First-principles data

formula; space group; system; method; remark; result
rhombohedral Sc3Rh4Ga; R-3m, no. 166; -; r2SCAN meta-GGA; -; "reflectance (λ = 450 nm) 36 %; reflectance (λ = 550 nm) 44 %; reflectance (λ = 633 nm) 51 %; reflectance (λ = 650 nm) 53 %"
Suzuki-phase Na6MgBr8; -; -; r²SCAN with spin–orbit coupling; -; "spin splitting ΔEVB 0.00 meV; valence-band linear Rashba/Dresselhaus spin-splitting coefficient 0.00 eV Å; spin splitting ΔCB 0.00 meV; CB spin-splitting coefficient α 0.00 eV Å"
CaZn2N2; P-3m1; holes; r²SCAN with spin–orbit coupling; -; "Seebeck coefficient at 300 K and a carrier concentration of 1e+18 cm⁻³ 532 μV K⁻¹; Seebeck coefficient at 300 K and a carrier concentration of 1e+19 cm⁻³ 335 μV K⁻¹; Seebeck coefficient at 300 K and a carrier concentration of 1e+20 cm⁻³ 154 μV K⁻¹; Seebeck coefficient at 300 K and a carrier concentration of 1e+21 cm⁻³ 57 μV K⁻¹"
monoclinic Bi10Mo3O24; C2, no. 5; N dopant on an O site, 4c position, (x, y, z) = (0.18, 0.14, 0.84), growth chemical potentials minimizing the defect's E_form; r²SCAN with HSE06 band edges; further charges may be stable; "formation energy in the +3 charge state with the Fermi level at the valence band maximum 0.68 eV; formation energy in the +2 charge state with the Fermi level at the valence band maximum 0.95 eV; formation energy in the +1 charge state with the Fermi level at the valence band maximum 2.13 eV; formation energy in the 0 charge state with the Fermi level at the valence band maximum 3.43 eV; formation energy in the -1 charge state with the Fermi level at the valence band maximum 4.29 eV"
orthorhombic TaVPt6; Cmmm, no. 65; biaxially strained by +0.8% in the (001) plane; PET-OMat-S (machine-learned potential); without LO-TO splitting; highest-frequency Γ mode without LO–TO splitting 177 cm^-1
monoclinic CoAuSe2; P21/m, no. 11; -; r2SCAN meta-GGA; -; "CIE 1976 lightness 73; CIELAB red-green coordinate a* -3; CIELAB b* 8; CIE 1976 a,b chroma 9"
trigonal LaScTeO6; P-31c, no. 163; 300 K; r2SCAN meta-GGA; -; "frequency ω at which the normalized cumulative κL of 100 nm grains reaches 50% 72 cm^-1; frequency ω at which the normalized cumulative κL of 100 nm grains reaches 90% 305 cm^-1"
ZnRh2In; Fm-3m; on the lattice of FeRh2In; HSE06 hybrid DFT; -; frequency of the lowest Γ-point optical mode (negative values denote imaginary frequencies) 175.1 cm^-1
monoclinic Ag15Pd2Ir15S32; P2/m, no. 10; -; r2SCAN meta-GGA; -; computed band gap Eg 0.1 eV
trigonal FeRhIr; P3m1, no. 156; 193Ir Mössbauer resonance; r2SCAN meta-GGA; -; Ir isomer shift relative to Ir metal 0.52 mm/s
triclinic Cu4ZnGe; P-1, no. 2; -; PET-OMat-S (machine-learned potential); -; bulk modulus B0 111 GPa
monoclinic Ca3AsP; P21/c, no. 14; 600 K; r²SCAN+rVV10; -; "frequency ω at which the normalized cumulative κL of 100 nm grains reaches 50% 57 cm^-1; frequency ω at which the normalized cumulative κL of 100 nm grains reaches 90% 188 cm^-1"
trigonal Ti3Nb2C3N2; P-3m1, no. 164; (01-12) facet; r2SCAN meta-GGA; -; surface energy 1.9 J/m^2
monoclinic SrAuSi2; P21/m, no. 11; -; r2SCAN meta-GGA; -; "first-neighbor distance r(Si–Si) 2.39 angstrom; nearest-neighbour bond length d(Au–Si) 2.50 angstrom; nearest-neighbour bond length d(Sr–Au) 3.23 angstrom"
WTe2 on WS2; -; -; HSE06 with r²SCAN's spin-orbit shift; -; "computed band gap Eg of WS2 2.04 eV; computed band gap Eg of WTe2 1.14 eV"
ScW2C3; R-3m; -; r²SCAN with the coupling to phonons; -; r2SCAN Sommerfeld coefficient 13.57 mJ/(mol K²)
hexagonal silver aluminate; P63/mmc, no. 194; (20-21) facet; r2SCAN meta-GGA; may be polar; surface energy 1.3 J/m^2
orthorhombic ZnGa2HfN4; Pmn21, no. 31; -; DD-RSH-CAM with spin-orbit coupling; -; computed DD-RSH-CAM Eg(min. direct) − Eg(fundamental) 0.44 eV
orthorhombic BaAg2SiO4; I222, no. 23; -; HSE06 hybrid DFT; -; computed band gap Eg 2.0 eV
orthorhombic barium nitridoborate; P212121, no. 19; p-type carriers; HSE06 with spin–orbit coupling; The holes are so heavy that they may hop rather than move in bands, which the calculation assumes; "max. power factor/τ (T = 300 K) 9.3 ×10¹⁰ W/(m K² s); max. power factor/τ (T = 600 K) 11 ×10¹⁰ W/(m K² s); max. power factor/τ (T = 900 K) 11 ×10¹⁰ W/(m K² s)"
orthorhombic BaPbSi2O6; Cmcm, no. 63; (110) facet, top layer Pb, then 2 O, from the bulk band edges; r2SCAN meta-GGA; -; surface ionization potential (IP) 6.0 eV
KNi(CO3)2; R-3; -; r²SCAN+U; -; "magnitude of CQ(Ni) 0.254 MHz; highest pure quadrupole resonance frequency of nickel 0.127 MHz; principal component of the electric field gradient at the carbon site 2.98 ×10²¹ V/m²; quadrupole asymmetry parameter for carbon 0.00; principal component of the electric field gradient at the oxygen site 10.5 ×10²¹ V/m²; quadrupole asymmetry parameter for oxygen 0.47"
amorphous La2Si2O7; -; Cl dopant on an O site; HSE06 hybrid DFT; "this method failed its lab check; a learned potential made the glass; the carrier often lies away from the defect"; "SD of the (+1/0) level above EV over sites 0.27 eV; SD of the (0/-1) level above EV over sites 1.02 eV; SD of the (+1/-1) level above EV over sites 0.55 eV"
orthorhombic Li2BaAsP; Fmm2, no. 42; -; r2SCAN meta-GGA; -; mean atomic volume 21 Å3/atom
monoclinic LaY2NpO8; P2/m, no. 10; -; r2SCAN meta-GGA; -; electron effective mass along [100] 1.1 m_0
rhombohedral TaTi3Si4C8; R3m, no. 160; 4 GPa; DFT (PBEsol); -; mean atomic volume 12 Å3/atom
tetragonal CaScSb2; I4/mmm, no. 139; -; r2SCAN meta-GGA; -; "density of states within about 0.2 eV of the Fermi energy 0.716 states/eV per atom; shear modulus (VRH average) 22.15 GPa; Hill-averaged Young's modulus 55.26 GPa; C11 67.04 GPa; C12 27.40 GPa; C13 18.62 GPa"
orthorhombic CaAuGe; Imm2, no. 44; -; r2SCAN meta-GGA; -; "plasma frequency 3.43 eV; root mean square (RMS) electron velocity on the Fermi surface 5.89 ×10⁵ m/s; ρ0λ product 27.5 ×10⁻¹⁶ Ω m²; ħω_p,min 3.17 eV; highest plasma frequency ωp in any direction 3.63 eV; ρλ along the most favorable axis 20.6 ×10⁻¹⁶ Ω m²"
tetragonal YPd8Cu4; I4/mmm, no. 139; -; r2SCAN meta-GGA; -; "Y 4d electron count per atom (filled states) 1.8; occupied Y 4d band center relative to the Fermi level -2.81 eV; Pd 4d electron count per atom (filled states) 9.4; occupied Pd 4d band center relative to the Fermi level -2.47 eV; Cu 3d electron count per atom (filled states) 9.8; occupied Cu 3d band center relative to the Fermi level -2.35 eV"
Ni3Cu2Ga8; Cmmm; -; r2SCAN meta-GGA; -; "σ_abs/V for a small spherical nanoparticle in water at λ = 400–700 nm 15 μm²/μm³; σ_abs/V for a small spherical nanoparticle in water at λ = 700–1350 nm 4.2 μm²/μm³"
monoclinic Ga4TiO8; C2/m, no. 12; -; r2SCAN meta-GGA; -; bulk modulus B0 172 GPa
TiNbN2; P4/mmm; -1.6% biaxial strain in the (001) plane; r2SCAN meta-GGA; -; "cell length a 3.022 angstrom; cell length c 4.356 angstrom; calculated density 7.047 g/cm³; avg. NN distance rNN 2.137 angstrom; shortest bond length from Ti to its first coordination sphere 2.137 angstrom; longest center-to-vertex distance in the Ti coordination polyhedron 2.178 angstrom"